DFT results

trigonal barium metavanadate (BaV2O6) (P-31m), negative charge carriers (e⁻) by HSE06+SOC -> Seebeck coefficient S at T = 900 K and doping concentration 1e+18 cm⁻³ -778 uV/K, Seebeck coefficient S at T = 900 K and doping concentration 1e+19 cm⁻³ -580 uV/K, Seebeck coefficient S at T = 900 K and doping concentration 1e+20 cm⁻³ -381 uV/K, Seebeck coefficient S at T = 900 K and doping concentration 1e+21 cm⁻³ -184 uV/K
monoclinic AuAsO3 (C2/m), negative charge carriers (e⁻) by r2SCAN+SOC (remark: The undoped crystal's own electrons and holes change the coefficient by 10 μV/K or more up to 10²⁰ per cm³ at 300 K, up to 10²⁰ at 600 K and up to 10²⁰ at 900 K, and the second set's often at heavier doping and lower temperature too. Those values hang on the overlap, and on giving electrons and holes the same relaxation time. r2SCAN can close a real gap. HSE06 gives these bands a gap of 0.30 eV) -> Seebeck coefficient S at T = 900 K and doping concentration 1e+18 cm⁻³ -21 uV/K, Seebeck coefficient S at T = 900 K and doping concentration 1e+19 cm⁻³ -24 uV/K, Seebeck coefficient S at T = 900 K and doping concentration 1e+20 cm⁻³ -50 uV/K, Seebeck coefficient S at T = 900 K and doping concentration 1e+21 cm⁻³ -54 uV/K
rhombohedral thallium indium disulfide (TlInS2) (R-3m), negative charge carriers (e⁻) by HSE06+SOC -> Seebeck coefficient S at T = 900 K and doping concentration 1e+18 cm⁻³ -640 uV/K, Seebeck coefficient S at T = 900 K and doping concentration 1e+19 cm⁻³ -446 uV/K, Seebeck coefficient S at T = 900 K and doping concentration 1e+20 cm⁻³ -253 uV/K, Seebeck coefficient S at T = 900 K and doping concentration 1e+21 cm⁻³ -90 uV/K
triclinic LaNbO3(TeO3) (P-1), negative charge carriers (e⁻) by r2SCAN+SOC (remark: The electrons are so heavy that they may hop rather than move in bands, which the calculation assumes) -> Seebeck coefficient S at T = 900 K and doping concentration 1e+18 cm⁻³ -804 uV/K, Seebeck coefficient S at T = 900 K and doping concentration 1e+19 cm⁻³ -605 uV/K, Seebeck coefficient S at T = 900 K and doping concentration 1e+20 cm⁻³ -407 uV/K, Seebeck coefficient S at T = 900 K and doping concentration 1e+21 cm⁻³ -209 uV/K
CuAlTeSe (I212121), electrons by r2SCAN+SOC -> Seebeck coefficient S at T = 900 K and doping concentration 1e+18 cm⁻³ -432 uV/K, Seebeck coefficient S at T = 900 K and doping concentration 1e+19 cm⁻³ -243 uV/K, Seebeck coefficient S at T = 900 K and doping concentration 1e+20 cm⁻³ -109 uV/K
orthorhombic strontium orthogermanate (Sr2GeO4) (Fddd), free holes by HSE06+SOC -> Seebeck coefficient S at T = 900 K and doping concentration 1e+18 cm⁻³ 824 uV/K, Seebeck coefficient S at T = 900 K and doping concentration 1e+19 cm⁻³ 626 uV/K, Seebeck coefficient S at T = 900 K and doping concentration 1e+20 cm⁻³ 427 uV/K, Seebeck coefficient S at T = 900 K and doping concentration 1e+21 cm⁻³ 230 uV/K
triclinic SiAsS (P-1), negative charge carriers (e⁻) by r2SCAN+SOC -> Seebeck coefficient S at T = 900 K and doping concentration 1e+18 cm⁻³ -679 uV/K, Seebeck coefficient S at T = 900 K and doping concentration 1e+19 cm⁻³ -481 uV/K, Seebeck coefficient S at T = 900 K and doping concentration 1e+20 cm⁻³ -287 uV/K, Seebeck coefficient S at T = 900 K and doping concentration 1e+21 cm⁻³ -124 uV/K
hexagonal Ca3(BO3)P (P63/mmc), free holes by r2SCAN+SOC -> Seebeck coefficient S at T = 900 K and doping concentration 1e+18 cm⁻³ 838 uV/K, Seebeck coefficient S at T = 900 K and doping concentration 1e+19 cm⁻³ 640 uV/K, Seebeck coefficient S at T = 900 K and doping concentration 1e+20 cm⁻³ 441 uV/K, Seebeck coefficient S at T = 900 K and doping concentration 1e+21 cm⁻³ 243 uV/K
orthorhombic GeSeS (Pmm2), free holes by r2SCAN+SOC (remark: The undoped crystal's own electrons and holes change the coefficient by 10 μV/K or more up to 10¹⁸ per cm³ at 300 K, up to 10¹⁹ at 600 K and up to 10²⁰ at 900 K, and the second set's often at heavier doping and lower temperature too. Those values, of which some even have their sign reversed, hang on the gap, and on giving electrons and holes the same relaxation time. r2SCAN usually makes a gap too narrow. HSE06 gives these bands a gap of 0.92 eV) -> Seebeck coefficient S at T = 900 K and doping concentration 1e+18 cm⁻³ -83 uV/K, Seebeck coefficient S at T = 900 K and doping concentration 1e+19 cm⁻³ -1 uV/K, Seebeck coefficient S at T = 900 K and doping concentration 1e+20 cm⁻³ 257 uV/K, Seebeck coefficient S at T = 900 K and doping concentration 1e+21 cm⁻³ 110 uV/K
rhombohedral yttrium bromide (YBr3) (R-3), negative charge carriers (e⁻) by r2SCAN+SOC -> Seebeck coefficient S at T = 900 K and doping concentration 1e+18 cm⁻³ -812 uV/K, Seebeck coefficient S at T = 900 K and doping concentration 1e+19 cm⁻³ -613 uV/K, Seebeck coefficient S at T = 900 K and doping concentration 1e+20 cm⁻³ -415 uV/K, Seebeck coefficient S at T = 900 K and doping concentration 1e+21 cm⁻³ -215 uV/K
quartz-type BAsO4 (P3121), holes by r2SCAN+SOC (remark: The holes are so heavy that they may hop rather than move in bands, which the calculation assumes) -> Seebeck coefficient S at T = 900 K and doping concentration 1e+18 cm⁻³ 887 uV/K, Seebeck coefficient S at T = 900 K and doping concentration 1e+19 cm⁻³ 689 uV/K, Seebeck coefficient S at T = 900 K and doping concentration 1e+20 cm⁻³ 491 uV/K, Seebeck coefficient S at T = 900 K and doping concentration 1e+21 cm⁻³ 292 uV/K
triclinic zinc hydroxyphosphate (Zn2(PO4)(OH)) (P-1), free holes by r2SCAN+SOC -> Seebeck coefficient S at T = 900 K and doping concentration 1e+18 cm⁻³ 816 uV/K, Seebeck coefficient S at T = 900 K and doping concentration 1e+19 cm⁻³ 618 uV/K, Seebeck coefficient S at T = 900 K and doping concentration 1e+20 cm⁻³ 420 uV/K, Seebeck coefficient S at T = 900 K and doping concentration 1e+21 cm⁻³ 220 uV/K